DFT results

Compound & Space group & Theory & Remark & Result \\
\hline
CsGaSbH & P3m1 & r2SCAN+D4 & - & unit cell volume (Z = 1) 112.6 Å³; volume per atom 28.16 Å³ \\
InGaTe2 & P-6m2 & SevenNet-0+D3(BJ) (machine-learned potential) & - & volume of the unit cell 259.5 Å³; number of atoms in the cell 8 \\
Ca$_{2}$SiS$_{4}$ & P2$_{1}$/m & r²SCAN & - & conventional cell volume 312.2 Å³; number of atoms in the cell 14; volume per atom 22.30 Å³ \\
CaCuP$_{2}$ & Cmcm & r²SCAN & - & unit cell volume (16 atoms) 277.8 Å³ \\
CaPb$_{2}$Te$_{3}$ & Immm & PBEsol & - & conventional cell volume (Z = 2) 394.8 Å³; volume per atom 32.90 Å³ \\
Zr$_{2}$Mn$_{3}$Ni & R$\bar{3}$m & r²SCAN & - & unit cell volume (hexagonal axes) 287.6 Å³; number of formula units Z 3 \\
CuCd2GaS4 & Cm & PBE & - & volume of the conventional unit cell 362.1 Å³; number of atoms in the cell 16; volume per atom 22.63 Å³ \\
Ti5Te4 & I4/m & r²SCAN & - & unit-cell volume (Z = 2) 417.1 Å³ \\
ReTe$_{2}$ & P$\bar{1}$ & HSE06+D3 & - & unit cell volume 303.7 Å³; number of atoms in the cell 12 \\
CaMgZn$_{2}$Bi$_{2}$N$_{6}$ & P1 & r2SCANh+SOC & - & volume of the unit cell 177.8 Å³; number of atoms in the cell 12 \\
HfB$_{12}$ & Fm$\bar{3}$m & r²SCAN & - & unit-cell volume 400.8 Å³; number of atoms in the cell 52 \\
Hf2GaAl3 & R-3m & HSE06 & - & unit cell volume (hexagonal axes) 306.5 Å³; number of atoms in the cell 18 \\
TiZnSi & P4/nmm & r²SCAN & - & unit cell volume (6 atoms) 87.06 Å³ \\
simple cubic Ge & - & LDA & - & unit cell volume (1 atom) 18.55 Å³; volume per atom 18.55 Å³ \\
K$_{2}$ZrS$_{3}$ & Cmc2$_{1}$ & PBE & - & unit-cell volume (Z = 4) 714.2 Å³ \\
CdAgCl$_{3}$ & P$\bar{3}$1m & PBEsol & - & cell volume V 240.8 Å³; number of formula units Z 2 \\
Al4SiC4 & P63mc & r²SCAN & - & cell volume V 201.2 Å³; number of atoms in the cell 18; volume per atom 11.18 Å³ \\
PbSrHfSnO$_{6}$ & Pmmm & MACE-MPA-0 (machine-learned potential) & - & volume of the unit cell 140.7 Å³; number of atoms in the cell 10 \\
Sc$_{4}$C$_{3}$ & I$\bar{4}$3d & r2SCAN+rVV10 & - & unit cell volume 370.4 Å³; number of atoms in the cell 28 \\
TiTa & P4/mmm & MACE-MPA-0 (machine-learned potential) & doubtful: it relaxed to a cell whose proportions differ from the given one's by over 8% & unit cell volume 34.79 Å³; number of formula units Z 1 \\
Cs2KPdCl5F & Cm & SevenNet-l3i5 (machine-learned potential) & - & volume of the conventional unit cell 606.3 Å³; number of atoms in the cell 20 \\
Sr$_{2}$Mg$_{3}$Cd & R$\bar{3}$m & r²SCAN & - & volume of the unit cell (hexagonal axes) 542.3 Å³; number of formula units Z 3; volume per atom 30.13 Å³ \\
AlB$_{3}$N$_{2}$As$_{2}$ & Cm & GFN1-xTB (tight binding) & - & volume of the unit cell 173.5 Å³; number of formula units Z 2 \\
YSb & P63/mmc & BLYP & doubtful: it relaxed to a cell whose proportions differ from the given one's by over 8% & volume of the conventional unit cell (Z = 2) 127.1 Å³ \\